Calculated properties

MACE-MPA-0 (machine-learned potential) predicts that Hf₂N₄NbTi (#160) has a volume of the unit cell (hexagonal axes, 24 atoms) of 263.6 Å³.